First-principles data

When In2LuAlS6 [R3] is calculated with MACE-MPA-0+D3(BJ) (machine-learned potential), the unit-cell volume (hexagonal axes) is 623.3 Å³ and the number of atoms in the cell is 30.

When Ca2Sn2Se3Te3 [Cm] is calculated with LDA, the cell volume V (20 atoms) is 573.2 Å³ and the volume per atom is 28.66 Å³.

We ran PET-OMat-S (machine-learned potential) on GePt$_2$Si [Pm, no. 6] and found that its cell volume is 257.2 Å³ and its number of formula units Z is 4.

We ran r2SCAN+SOC on AuPb [P6$_3$/mmc, no. 194] and found that its unit-cell volume is 100.6 Å³, its number of formula units Z is 2 and its volume per atom is 25.16 Å³.

We ran PBE on Al$_6$LiNi$_6$ [P6/mmm, no. 191] and found that its unit cell volume is 169.9 Å³ and its number of atoms in the cell is 13.

We ran PET-OMat-S (machine-learned potential) on Al$_2$GaPt$_2$ [P3m1, no. 156] and found that its cell volume (5 atoms) is 82.30 Å³ and its volume per atom is 16.46 Å³.

When ZnAlAsS [R3m] is calculated with HSE06+D3, the conventional cell volume (hexagonal axes, 12 atoms) is 248.3 Å³.

When Cu$_2$LiNaS$_2$ [Immm, no. 71] is calculated with r2SCAN, the unit cell volume is 541.3 Å³ and the number of formula units Z is 4.

We ran PBEsol on Ni$_3$PtSr$_2$ [R$\bar{3}$m, no. 166] and found that its unit cell volume (hexagonal axes, 18 atoms) is 305.4 Å³.

We ran PBE on ZrC [P63mc] and found that its volume of the conventional unit cell (12 atoms) is 196.8 Å³.

When CuO$_6$V$_2$ [P$\bar{1}$, no. 2] is calculated with PBEsol, the cell volume (Z = 1) is 113.9 Å³.

When Al$_3$BIn$_2$N$_6$ [P3m1, no. 156] is calculated with MACE-MPA-0 (machine-learned potential), the cell volume is 138.8 Å³ and the number of atoms in the cell is 12.

We ran LDA on O$_3$SrTi [R3c, no. 161] and found that its volume of the unit cell (hexagonal axes, Z = 6) is 345.2 Å³.

When Lu$_4$SSe$_5$ [Pm, no. 6] is calculated with PET-MAD-S 1.6 (machine-learned potential), the unit cell volume is 268.4 Å³ and the number of formula units Z is 1.

We ran PET-OMat-S (machine-learned potential) on AlCo$_2$NbRu$_2$ [Imm2, no. 44] and found that its volume of the unit cell (Z = 2) is 166.0 Å³.

When Ru2CoNiAl4 [R-3m] is calculated with PBE, the volume of the conventional unit cell (hexagonal axes) is 304.7 Å³, the number of formula units Z is 3 and the volume per atom is 12.70 Å³.

We ran vdW-DF3-opt2 on C15 Rh$_2$Y and found that its unit cell volume is 419.5 Å³ and its number of atoms in the cell is 24.

We ran r2SCAN on HfNb2TiO8 [Cmm2] and found that its volume of the unit cell is 282.4 Å³, its number of formula units Z is 2 and its volume per atom is 11.77 Å³.

When AlLa$_3$Se$_7$Zn [P6$_3$, no. 173] is calculated with r2SCAN+rVV10, the conventional cell volume is 621.6 Å³ and the number of atoms in the cell is 24.

When full-Heusler Pd$_2$SnY is calculated with HSE06, the volume of the conventional unit cell (16 atoms) is 307.8 Å³.

We ran B3LYP on Ca2SnGeS4 [P2/m] and found that its cell volume is 193.1 Å³ and its number of formula units Z is 1.

When In2SbP [P-4m2] is calculated with r2SCAN, the volume of the conventional unit cell (4 atoms) is 120.9 Å³.

When rhombohedral Bi2ScAlO6 [R3, no. 146] is calculated with LDA, the unit cell volume (hexagonal axes, 30 atoms) is 356.4 Å³ and the volume per atom is 11.88 Å³.

When Ge$_2$NbTiY$_2$ [P$\bar{4}$m2, no. 115] is calculated with HSE06, the unit-cell volume is 125.8 Å³ and the number of atoms in the cell is 6.